Calculated properties

MACE-MPA-0 (machine-learned potential) predicts that Y<sub>4</sub>O (Pm-3m, No. 221) has a cell volume V (5 atoms) of 124.2 Å³.